| compound | functional | remark | electron barrier [eV] | hole barrier [eV] |
|---|---|---|---|---|
| Pb on InP(110) | r2SCAN with HSE06 band edges | this method failed a lab check: a barrier's change between two contacts on one III–V crystal; this method failed a lab check: a barrier's change between two nitrides or other such compounds on Si or Ge | 0.541 | 0.795 |